Calculated properties

| Compound | Space group | System | Functional | Remark | Result |
|---|---|---|---|---|---|
| In7AlAs8 | F-43m | As on Al's site | r2SCAN+rVV10 with HSE06 band edges | further charges may be stable | number of unpaired electrons (q = +2) 0.00; number of unpaired electrons (q = +1) 1; number of unpaired electrons (q = 0) 0.00 |
| SrYF5 | C2/c | interstitial F | r2SCAN with HSE06 band edges | - | number of unpaired electrons (q = +1) 0.00; number of unpaired electrons (q = 0) 1; number of unpaired electrons (q = -1) 0.00 |